NiFe$_2$Mn$_2$ (I4mm, no. 107), +1% uniaxial strain along [001] | LDA | density of states within about 0.2 eV of the Fermi level: 1.225 states/eV per atom | spin polarisation near the Fermi level: -37.21 % | largest spin moment on one atom: 3.416 μB
PbPt$_2$Si$_2$ (P6$_3$/mmc, no. 194) | r2SCAN | density of states within about 0.2 eV of the Fermi level: 0.320 states/eV per atom